Simulation summary

| Crystal | Symmetry | System | Functional | Result |
|---|---|---|---|---|
| Zr3Rh2Ga4 | P-6, #174 | under 16 GPa pressure | vdW-DF3-opt1 | density of states N(E) averaged over approximately EF ± 0.2 eV 0.282 states/eV per atom |
| Ba2MgAs2 | Ibam | - | r2SCAN+rVV10 | effective mass of electrons along the crystallographic c axis 0.21 m0; effective mass of electrons along the crystallographic b axis 0.58 m0; me* along a 0.80 m0 |
| Sc3RhGa3 | C2/m, #12 | - | r²SCAN | C11 158 GPa; C12 67.9 GPa; C13 59.7 GPa; C22 132 GPa; C23 90.3 GPa; C33 134 GPa |
| Rb2Cu3ZnF12 | R-3m, #166 | - | r²SCAN | unscreened plasma frequency 1.19 eV; rms Fermi velocity ⟨v_F²⟩^(1/2) 1.64 ×10⁵ m/s; product of resistivity and mean free path 73.7 ×10⁻¹⁶ Ω m²; minimum plasma energy ħω_p 0.10 eV; ħω_p (max) 1.46 eV; resistivity–mean free path product along the best axis 49.4 ×10⁻¹⁶ Ω m² |
| interface of SiGe (Ge content 87.5%) with SiGe (Ge content 40.625%), strained to Si (001) | - | - | HSE06+SOC | conduction band lineup (Si0.59375Ge0.40625 measured from Si0.125Ge0.875) -0.194 eV; valence band lineup (Si0.125Ge0.875 measured from Si0.59375Ge0.40625) 0.491 eV; calculated energy gap of Si0.125Ge0.875 0.534 eV; calculated energy gap of Si0.59375Ge0.40625 0.831 eV |
| F-43m SiC(110) on P4mm BaTiO3(100) | - | - | r2SCAN+rVV10 | interface separation energy 2.07 J m⁻²; minimum distance across the interface d_min 1.65 Å; interface dipole potential step ΔV 1.51 eV |
| TiRh4Ga3 | P4/mmm, #123 | - | r²SCAN | mean interband ε″ (800–2500 nm) 18 |
| R-3m Ge4As2Te7(0001) on R-3 BaSnF6(11-20) | - | - | r2SCAN+rVV10 | interface separation energy 0.215 J m⁻²; minimum distance across the interface d_min 3.04 Å; interface dipole potential step ΔV 0.0607 eV |